Q: What does r²SCAN + SOC give for holes in chalcopyrite CuInTe2 (remark: The undoped crystal's own electrons and holes change the coefficient by 10 μV/K or more up to 10¹⁸ per cm³ at 600 K and up to 10¹⁹ at 900 K, and the second set's often at heavier doping and lower temperature too. Those values, of which some even have their sign reversed, hang on the gap, and on giving electrons and holes the same relaxation time. r2SCAN usually makes a gap too narrow. HSE06 gives these bands a gap of 0.80 eV)?
A: The Seebeck coefficient S at T = 600 K and doping concentration 1e+18 cm⁻³ is 172 μV/K, the Seebeck coefficient S at T = 600 K and doping concentration 1e+19 cm⁻³ is 338 μV/K, the Seebeck coefficient S at T = 600 K and doping concentration 1e+20 cm⁻³ is 167 μV/K and the Seebeck coefficient S at T = 600 K and doping concentration 1e+21 cm⁻³ is 67 μV/K.

Task: estimate the HSE06 + SOC result for holes in CuAlZrS4 (space group Imma).
Answer: Seebeck coefficient S at T = 600 K and doping concentration 1e+18 cm⁻³ 651 μV/K, Seebeck coefficient S at T = 600 K and doping concentration 1e+19 cm⁻³ 454 μV/K, Seebeck coefficient S at T = 600 K and doping concentration 1e+20 cm⁻³ 261 μV/K and Seebeck coefficient S at T = 600 K and doping concentration 1e+21 cm⁻³ 97 μV/K

Q: What does r²SCAN + SOC give for electrons in K3As (space group P63/mmc, no. 194) (remark: The undoped crystal's own electrons and holes change the coefficient by 10 μV/K or more up to 10¹⁸ per cm³ at 600 K and up to 10¹⁹ at 900 K, and the second set's often at heavier doping and lower temperature too. Those values hang on the gap, and on giving electrons and holes the same relaxation time. r2SCAN usually makes a gap too narrow. HSE06 gives these bands a gap of 0.71 eV)?
A: The Seebeck coefficient S at T = 600 K and doping concentration 1e+18 cm⁻³ is -322 μV/K, the Seebeck coefficient S at T = 600 K and doping concentration 1e+19 cm⁻³ is -177 μV/K and the Seebeck coefficient S at T = 600 K and doping concentration 1e+20 cm⁻³ is -61 μV/K.

Task: estimate the r²SCAN + SOC result for electrons in Li2NbO3 (space group C2/m, no. 12) (remark: The undoped crystal's own electrons and holes change the coefficient by 10 μV/K or more up to 10¹⁸ per cm³ at 600 K and up to 10¹⁹ at 900 K, and the second set's often at heavier doping and lower temperature too. Those values hang on the gap, and on giving electrons and holes the same relaxation time. r2SCAN usually makes a gap too narrow. HSE06 gives these bands a gap of 1.64 eV).
Answer: Seebeck coefficient S at T = 600 K and doping concentration 1e+18 cm⁻³ -639 μV/K, Seebeck coefficient S at T = 600 K and doping concentration 1e+19 cm⁻³ -531 μV/K, Seebeck coefficient S at T = 600 K and doping concentration 1e+20 cm⁻³ -335 μV/K and Seebeck coefficient S at T = 600 K and doping concentration 1e+21 cm⁻³ -146 μV/K

Q: What does r²SCAN + SOC give for holes in LiTa3O8 (space group C2/c)?
A: The Seebeck coefficient S at T = 600 K and doping concentration 1e+18 cm⁻³ is 749 μV/K, the Seebeck coefficient S at T = 600 K and doping concentration 1e+19 cm⁻³ is 551 μV/K, the Seebeck coefficient S at T = 600 K and doping concentration 1e+20 cm⁻³ is 354 μV/K and the Seebeck coefficient S at T = 600 K and doping concentration 1e+21 cm⁻³ is 172 μV/K.

Q: What does r²SCAN + SOC give for holes in W3MoSe4S4 (space group P-6m2, no. 187) (remark: The undoped crystal's own electrons and holes change the coefficient by 10 μV/K or more up to 10¹⁹ per cm³ at 900 K, and the second set's often at heavier doping and lower temperature too. Those values hang on the gap, and on giving electrons and holes the same relaxation time. r2SCAN usually makes a gap too narrow. HSE06 gives these bands a gap of 0.95 eV)?
A: The Seebeck coefficient S at T = 600 K and doping concentration 1e+18 cm⁻³ is 516 μV/K, the Seebeck coefficient S at T = 600 K and doping concentration 1e+19 cm⁻³ is 329 μV/K, the Seebeck coefficient S at T = 600 K and doping concentration 1e+20 cm⁻³ is 158 μV/K and the Seebeck coefficient S at T = 600 K and doping concentration 1e+21 cm⁻³ is 66 μV/K.

Task: estimate the r²SCAN + SOC result for holes in 1T-TiSe2 (remark: The undoped crystal's own electrons and holes change the coefficient by 10 μV/K or more up to 10²⁰ per cm³ at 300 K, up to 10²¹ at 600 K and up to 10²¹ at 900 K, and the second set's often at heavier doping and lower temperature too. Those values, of which some even have their sign reversed, hang on the overlap, and on giving electrons and holes the same relaxation time. r2SCAN can close a real gap. HSE06 gives these bands no gap).
Answer: Seebeck coefficient S at T = 600 K and doping concentration 1e+18 cm⁻³ -19 μV/K, Seebeck coefficient S at T = 600 K and doping concentration 1e+19 cm⁻³ -18 μV/K, Seebeck coefficient S at T = 600 K and doping concentration 1e+20 cm⁻³ -13 μV/K and Seebeck coefficient S at T = 600 K and doping concentration 1e+21 cm⁻³ 34 μV/K

Task: estimate the HSE06 + SOC result for electrons in ZnInGaSe4 (space group I-4, no. 82).
Answer: Seebeck coefficient S at T = 600 K and doping concentration 1e+18 cm⁻³ -349 μV/K, Seebeck coefficient S at T = 600 K and doping concentration 1e+19 cm⁻³ -167 μV/K and Seebeck coefficient S at T = 600 K and doping concentration 1e+20 cm⁻³ -52 μV/K

Q: What does r²SCAN + SOC give for electrons in sulvanite Cu3NbSe4?
A: The Seebeck coefficient S at T = 600 K and doping concentration 1e+18 cm⁻³ is -695 μV/K, the Seebeck coefficient S at T = 600 K and doping concentration 1e+19 cm⁻³ is -497 μV/K, the Seebeck coefficient S at T = 600 K and doping concentration 1e+20 cm⁻³ is -301 μV/K and the Seebeck coefficient S at T = 600 K and doping concentration 1e+21 cm⁻³ is -120 μV/K.

Task: estimate the r²SCAN + SOC result for holes in Ba2Sr2Bi2S (space group I4/mmm) (remark: The undoped crystal's own electrons and holes change the coefficient by 10 μV/K or more up to 10¹⁸ per cm³ at 600 K and up to 10¹⁹ at 900 K, and the second set's often at heavier doping and lower temperature too. Those values hang on the gap, and on giving electrons and holes the same relaxation time. r2SCAN usually makes a gap too narrow).
Answer: Seebeck coefficient S at T = 600 K and doping concentration 1e+18 cm⁻³ 444 μV/K, Seebeck coefficient S at T = 600 K and doping concentration 1e+19 cm⁻³ 340 μV/K, Seebeck coefficient S at T = 600 K and doping concentration 1e+20 cm⁻³ 156 μV/K and Seebeck coefficient S at T = 600 K and doping concentration 1e+21 cm⁻³ 37 μV/K

Task: estimate the HSE06 + SOC result for holes in Ba2PbUO6 (space group Fm-3m, no. 225).
Answer: Seebeck coefficient S at T = 600 K and doping concentration 1e+18 cm⁻³ 785 μV/K, Seebeck coefficient S at T = 600 K and doping concentration 1e+19 cm⁻³ 587 μV/K, Seebeck coefficient S at T = 600 K and doping concentration 1e+20 cm⁻³ 389 μV/K and Seebeck coefficient S at T = 600 K and doping concentration 1e+21 cm⁻³ 194 μV/K

Q: What does hybrid DFT (HSE06) give for holes in HoAs (space group Fm-3m)?
A: The Seebeck coefficient S at T = 600 K and doping concentration 1e+18 cm⁻³ is -10 μV/K, the Seebeck coefficient S at T = 600 K and doping concentration 1e+19 cm⁻³ is -10 μV/K, the Seebeck coefficient S at T = 600 K and doping concentration 1e+20 cm⁻³ is -8 μV/K and the Seebeck coefficient S at T = 600 K and doping concentration 1e+21 cm⁻³ is 25 μV/K.

Q: What does HSE06 + SOC give for holes in CuSbF6 (space group Fm-3m)?
A: The Seebeck coefficient S at T = 600 K and doping concentration 1e+18 cm⁻³ is -203 μV/K, the Seebeck coefficient S at T = 600 K and doping concentration 1e+19 cm⁻³ is 75 μV/K, the Seebeck coefficient S at T = 600 K and doping concentration 1e+20 cm⁻³ is 425 μV/K and the Seebeck coefficient S at T = 600 K and doping concentration 1e+21 cm⁻³ is 241 μV/K.

Task: estimate the r²SCAN + SOC result for electrons in RbAu(SO4)2 (space group P-1, no. 2) (remark: The electrons are so heavy that they may hop rather than move in bands, which the calculation assumes).
Answer: Seebeck coefficient S at T = 600 K and doping concentration 1e+18 cm⁻³ -806 μV/K, Seebeck coefficient S at T = 600 K and doping concentration 1e+19 cm⁻³ -608 μV/K, Seebeck coefficient S at T = 600 K and doping concentration 1e+20 cm⁻³ -409 μV/K and Seebeck coefficient S at T = 600 K and doping concentration 1e+21 cm⁻³ -204 μV/K

Task: estimate the r²SCAN + SOC result for electrons in ordered AlSb0.25As0.75 (space group P-43m, no. 215).
Answer: Seebeck coefficient S at T = 600 K and doping concentration 1e+18 cm⁻³ -392 μV/K, Seebeck coefficient S at T = 600 K and doping concentration 1e+19 cm⁻³ -204 μV/K and Seebeck coefficient S at T = 600 K and doping concentration 1e+20 cm⁻³ -72 μV/K

Task: estimate the HSE06 + SOC result for holes in NH4Al(CO3)(OH)2 (space group Pnma, no. 62).
Answer: Seebeck coefficient S at T = 600 K and doping concentration 1e+18 cm⁻³ 771 μV/K, Seebeck coefficient S at T = 600 K and doping concentration 1e+19 cm⁻³ 573 μV/K, Seebeck coefficient S at T = 600 K and doping concentration 1e+20 cm⁻³ 375 μV/K and Seebeck coefficient S at T = 600 K and doping concentration 1e+21 cm⁻³ 181 μV/K

Q: What does r²SCAN + SOC give for electrons in SrBiO3 (space group R3)?
A: The Seebeck coefficient S at T = 600 K and doping concentration 1e+18 cm⁻³ is -781 μV/K, the Seebeck coefficient S at T = 600 K and doping concentration 1e+19 cm⁻³ is -583 μV/K, the Seebeck coefficient S at T = 600 K and doping concentration 1e+20 cm⁻³ is -384 μV/K and the Seebeck coefficient S at T = 600 K and doping concentration 1e+21 cm⁻³ is -185 μV/K.

Q: What does r²SCAN + SOC give for electrons in ScCoC2 (space group P4/nmm, no. 129) (remark: The undoped crystal's own electrons and holes change the coefficient by 10 μV/K or more up to 10²¹ per cm³ at 300 K, up to 10²¹ at 600 K and up to 10²¹ at 900 K, and the second set's often at heavier doping and lower temperature too. Those values hang on the overlap, and on giving electrons and holes the same relaxation time. r2SCAN can close a real gap)?
A: The Seebeck coefficient S at T = 600 K and doping concentration 1e+18 cm⁻³ is -13 μV/K, the Seebeck coefficient S at T = 600 K and doping concentration 1e+19 cm⁻³ is -13 μV/K, the Seebeck coefficient S at T = 600 K and doping concentration 1e+20 cm⁻³ is -13 μV/K and the Seebeck coefficient S at T = 600 K and doping concentration 1e+21 cm⁻³ is -15 μV/K.

Task: estimate the r²SCAN + SOC result for electrons in α-RbN3.
Answer: Seebeck coefficient S at T = 600 K and doping concentration 1e+18 cm⁻³ -642 μV/K, Seebeck coefficient S at T = 600 K and doping concentration 1e+19 cm⁻³ -444 μV/K, Seebeck coefficient S at T = 600 K and doping concentration 1e+20 cm⁻³ -256 μV/K and Seebeck coefficient S at T = 600 K and doping concentration 1e+21 cm⁻³ -118 μV/K

Task: estimate the HSE06 + SOC result for electrons in KAgSe (space group P4/nmm, no. 129).
Answer: Seebeck coefficient S at T = 600 K and doping concentration 1e+18 cm⁻³ -381 μV/K, Seebeck coefficient S at T = 600 K and doping concentration 1e+19 cm⁻³ -193 μV/K and Seebeck coefficient S at T = 600 K and doping concentration 1e+20 cm⁻³ -63 μV/K

Q: What does r²SCAN + SOC give for electrons in MgZn2As2 (space group P-3m1) (remark: The undoped crystal's own electrons and holes change the coefficient by 10 μV/K or more up to 10¹⁸ per cm³ at 600 K and up to 10¹⁹ at 900 K, and the second set's often at heavier doping and lower temperature too. Those values hang on the gap, and on giving electrons and holes the same relaxation time. r2SCAN usually makes a gap too narrow. HSE06 gives these bands a gap of 0.58 eV)?
A: The Seebeck coefficient S at T = 600 K and doping concentration 1e+18 cm⁻³ is -390 μV/K, the Seebeck coefficient S at T = 600 K and doping concentration 1e+19 cm⁻³ is -338 μV/K, the Seebeck coefficient S at T = 600 K and doping concentration 1e+20 cm⁻³ is -160 μV/K and the Seebeck coefficient S at T = 600 K and doping concentration 1e+21 cm⁻³ is -58 μV/K.

Task: estimate the r²SCAN + SOC result for holes in SbS2 (space group C2/m, no. 12) (remark: The undoped crystal's own electrons and holes change the coefficient by 10 μV/K or more up to 10¹⁹ per cm³ at 900 K, and the second set's often at heavier doping and lower temperature too. Those values hang on the gap, and on giving electrons and holes the same relaxation time. r2SCAN usually makes a gap too narrow. HSE06 gives these bands a gap of 1.34 eV).
Answer: Seebeck coefficient S at T = 600 K and doping concentration 1e+18 cm⁻³ 722 μV/K, Seebeck coefficient S at T = 600 K and doping concentration 1e+19 cm⁻³ 525 μV/K, Seebeck coefficient S at T = 600 K and doping concentration 1e+20 cm⁻³ 332 μV/K and Seebeck coefficient S at T = 600 K and doping concentration 1e+21 cm⁻³ 154 μV/K

Task: estimate the HSE06 + SOC result for electrons in ZrP2O6F2 (space group P-3m1, no. 164).
Answer: Seebeck coefficient S at T = 600 K and doping concentration 1e+18 cm⁻³ -646 μV/K, Seebeck coefficient S at T = 600 K and doping concentration 1e+19 cm⁻³ -448 μV/K, Seebeck coefficient S at T = 600 K and doping concentration 1e+20 cm⁻³ -253 μV/K and Seebeck coefficient S at T = 600 K and doping concentration 1e+21 cm⁻³ -79 μV/K

Task: estimate the r²SCAN + SOC result for holes in BaSb3 (space group C2/m) (remark: The undoped crystal's own electrons and holes change the coefficient by 10 μV/K or more up to 10²⁰ per cm³ at 300 K, up to 10²⁰ at 600 K and up to 10²¹ at 900 K, and the second set's often at heavier doping and lower temperature too. Those values, of which some even have their sign reversed, hang on the overlap, and on giving electrons and holes the same relaxation time. r2SCAN can close a real gap. HSE06 gives these bands no gap).
Answer: Seebeck coefficient S at T = 600 K and doping concentration 1e+18 cm⁻³ -3 μV/K, Seebeck coefficient S at T = 600 K and doping concentration 1e+19 cm⁻³ -2 μV/K, Seebeck coefficient S at T = 600 K and doping concentration 1e+20 cm⁻³ 1 μV/K and Seebeck coefficient S at T = 600 K and doping concentration 1e+21 cm⁻³ 6 μV/K